| compound | symmetry | system | theory | result | measured |
|---|---|---|---|---|---|
| CuAlSTe | Ama2 | - | HSE06 | calculated energy band gap 0.7 eV | - |
| NaLiTlBr3 | P21/m | - | r2SCAN+rVV10 shifted to the HSE06 gap | long-wavelength index of refraction 1.87; ε_∞ 3.50; refractive index n (λ = 589 nm) 1.92; optical anisotropy Δn in the long-wavelength limit 0.047; refractive-index anisotropy at 589 nm 0.056; Abbe number V_d 23 | - |
| HoTl₃ | Pm3̄m | (100) facet, top layer 2 Tl, then HoTl | r2SCAN | work function φ 4.1 eV | - |
| Sr₂GaSbO₆ | I4/m | - | r2SCAN | density 6.30 g/cm3 | density = 6.22 g/cm³ (tetragonal) |
| Pb2Ge3Te5 | R3m | - | HSE06 | calculated minimum vertical gap between the valence and conduction bands 1.13 eV | - |
| BaSrAuAs | F4̄3m | 300 K | r2SCAN+rVV10 | phonon frequency at which cumulative κ_lat reaches 50% of the total 59 cm^-1; phonon frequency at which cumulative κ_lat reaches 90% of the total 111 cm^-1 | - |
| MgBeSi₂C₃ | P6₃/mmc | (0001) facet | r2SCAN | surface energy γ 2.0 J/m2 | - |
| NdAlSi₂ | P3̄m1 | - | HSE06 | DOS within ~0.2 eV of E_F 0.281 states/eV per atom; spin polarization around the Fermi energy 2.62 %; largest atomic spin magnetic moment 3.045 Bohr magnetons | - |